Calculated properties

Hf₂VSi₂Ge [Cmmm]
functional: GGA-PBEsol
conventional cell volume (Z = 2): 190.0 Å³

CsKMnCl₄Br₂ [I-4m2]
functional: HSE06 hybrid DFT
cell volume V: 555.5 Å³
number of atoms in the cell: 18

Pr₂O₂Te [P-3m1]
functional: r2SCAN meta-GGA
remark: doubtful: the cell isn't fully relaxed
cell volume V: 106.4 Å³
number of formula units Z: 1
volume per atom: 21.28 Å³

BaAc₂Al₂TiO₉ [P6₃/mmc]
functional: r2SCAN meta-GGA
cell volume (30 atoms): 364.2 Å³

HfSe₂ [R-3m]
functional: vdW-DF3-opt2
conventional cell volume (hexagonal axes): 229.7 Å³
number of atoms in the cell: 9

TiTa2W2Mo4 [C2/m]
functional: PET-MAD-S 1.6 (machine-learned potential)
unit-cell volume (Z = 2): 293.8 Å³
volume per atom: 16.32 Å³

CrSi₂O₅ [C2/m]
functional: r2SCAN+U+rVV10
unit cell volume: 469.4 Å³
number of formula units Z: 4

Nb₃Ge₅As [C2]
functional: r2SCAN+SOC
cell volume V (18 atoms): 292.2 Å³

RhVS₄ [P-3m1]
functional: r2SCAN+rVV10
unit cell volume: 119.9 Å³
number of formula units Z: 1

Ga₇AlAs₈ [Cm]
functional: GGA-PBE
unit cell volume: 765.8 Å³
number of formula units Z: 2

L12 ErPt₃
functional: MS2
unit-cell volume: 65.36 Å³
number of formula units Z: 1
volume per atom: 16.34 Å³

C40 TiSi₂ [P6₂22]
functional: DFT-LDA
conventional cell volume: 121.8 Å³
number of atoms in the cell: 9

CsNaSe [F-43m]
functional: PBEsol+D3
conventional cell volume: 461.8 Å³
number of formula units Z: 4

TiMo₃C₄ [P3m1]
functional: DFT-LDA
unit cell volume (Z = 1): 91.37 Å³
volume per atom: 11.42 Å³

HfZrGe₂O₈ [Cm]
functional: GGA-PBEsol
unit-cell volume: 294.2 Å³
number of atoms in the cell: 24

Mn₂Pt₂O₇ [Fd-3m]
functional: r2SCAN+U
cell volume V: 940.7 Å³
number of formula units Z: 8